DFT results

Cs2AlBSe4 (space group C2)
functional: r2SCAN+rVV10
formation enthalpy: -1.06 eV/atom

Sc2InAlN4 (space group C2/m), -1.6% uniaxial strain along [100]
functional: BEEF-vdW
calculated direct band gap: 1.997 eV

CoGdC (space group P4_2/mmc), (101) surface, terminated by half a layer of Co over Gd
functional: DFT-r2SCAN
sphere-integrated magnetic moment of the topmost cobalt atoms: 1.44 μ_B
sphere-integrated magnetic moment of the topmost gadolinium atoms: 6.94 μ_B

a-Al0.7Si0.3O0.66N0.66/4H-SiC interface
functional: r2SCAN with hybrid band edges
remark: a learned potential made the glass; this method failed a lab check: barrier for electrons
electron tunneling barrier: 0.967 eV

ZrDy2Li2S6 (space group C2/m)
functional: DFT-r2SCAN
volume per atom: 21.6 Å3/atom

Y3CeS6 (space group P2_1/m), (100) surface, terminated by Ce over S, from the bulk band edges
functional: DFT-r2SCAN
surface ionization energy: 3.89 eV

FeMoO4F (space group C2/c)
functional: r2SCAN+U
iron 3d occupation number per atom: 5.5
Fe 3d-band center vs. VBM (occupied states): -5.49 eV
molybdenum 4d occupation number per atom: 3.4
Mo 4d-band center vs. VBM (occupied states): -3.62 eV
oxygen 2p occupation number per atom: 4.8
O 2p-band center vs. VBM (occupied states): -2.07 eV

non-crystalline Ge28Te72
functional: r2SCAN+rVV10
remark: a learned potential made the glass
isochoric specific heat capacity from harmonic phonons at 100 K: 0.178 kJ/(kg K)
isochoric specific heat capacity from harmonic phonons at 150 K: 0.200 kJ/(kg K)
isochoric specific heat capacity from harmonic phonons at 200 K: 0.209 kJ/(kg K)
isochoric specific heat capacity from harmonic phonons at 250 K: 0.213 kJ/(kg K)
isochoric specific heat capacity from harmonic phonons at 300 K: 0.216 kJ/(kg K)
isochoric specific heat capacity from harmonic phonons at 400 K: 0.219 kJ/(kg K)